DFT results

* tetragonal SnO (001)/orthorhombic GeSe (001) stack: r2SCAN+rVV10 work of separation (WoS) 0.357 J/m², shortest interfacial contact distance 3.16 angstrom, interface dipole Δ -0.185 eV
* CsCl-type TiRe (110)/fcc Cu (110) stack, lattice match 2: r2SCAN+rVV10 work of separation (WoS) 4.11 J/m², shortest interfacial contact distance 2.47 angstrom, contact potential difference Φ(TiRe) − Φ(Cu) 0.256 eV
* Pm-3m Cu3Au(111) on Pnma Sr2Si(100): r2SCAN+rVV10 (remark: this method failed a lab check: work of separation) work of separation (WoS) 1.81 J/m²
* P4mm BaTiO3(110) on F-43m ZnSe(110): r2SCAN+rVV10 work of separation (WoS) 1.05 J/m², shortest interfacial contact distance 2.01 angstrom, interface dipole Δ -1.88 eV
* Cmc21 Si2N2O(110) on I4/mmm Ca4P2O(001): r2SCAN+rVV10 work of separation (WoS) 1.66 J/m², shortest interfacial contact distance 2.23 angstrom, interface dipole Δ 1.47 eV
* hexagonal NbSe2 (0001)/tetragonal CuBSe2 (110) stack: r2SCAN+rVV10 (remark: this method failed a lab check: work of separation) work of separation (WoS) 0.27 J/m²
* full-Heusler Co2FeGa (110)/L12-ordered CuAu3 (110) stack: r2SCAN+rVV10 work of separation (WoS) 3.08 J/m², shortest interfacial contact distance 2.57 angstrom, contact potential difference Φ(Co2FeGa) − Φ(CuAu3) -0.366 eV
* Pn-3m SiC2N4(100) on Fm-3m BaS(100): r2SCAN+rVV10 work of separation (WoS) 1.10 J/m², shortest interfacial contact distance 2.15 angstrom, interface dipole Δ 2.55 eV
* CoAl (110) on top of VN (001): r2SCAN+rVV10 interfacial cleavage energy 2.02 J/m², work of adhesion (capped at twice the metal surface energy) 2.02 J/m², wetting angle θ 104 deg, equilibrium interface separation deq 1.55 angstrom
* TiAl3-type NbGa3 (101)/hexagonal NbSi2 (10-11) stack: r2SCAN+rVV10 work of separation (WoS) 3.05 J/m², shortest interfacial contact distance 2.36 angstrom, contact potential difference Φ(NbGa3) − Φ(NbSi2) -0.04 eV
* cubic VN (100)/face-centered cubic Pt (100) stack: r2SCAN+rVV10 work of separation (WoS) 2.91 J/m², shortest interfacial contact distance 2.29 angstrom, contact potential difference Φ(VN) − Φ(Pt) -2.05 eV
* Fm-3m CdF2(110) on I-42d CuGaS2(101), fit 2: r2SCAN+rVV10 work of separation (WoS) 0.979 J/m², shortest interfacial contact distance 1.86 angstrom, interface dipole Δ -1.21 eV